formula & space group & expt. & functional & remark & Pugh's ductility index (B/G) & longitudinal sound velocity v$_{L}$ [km/s] & shear sound velocity [km/s] & average speed of sound [km/s] & Debye temp. [K] & minimum lattice contribution to the thermal conductivity [W/(m K)] \\
\hline
pyrite-type platinum diantimonide & - & Debye temperature 330 K (pyrite, single crystal, 0 K, calorimetric, approximate) & r2SCAN & - & 1.66 & 4.47 & 2.58 & 2.87 & 301 & 0.66 \\
YAgZn$_{3}$ & Cmcm & - & r2SCAN & metallic, and in good metals electrons carry most of the heat & 5.51 & 3.91 & 1.49 & 1.69 & 190 & 0.55 \\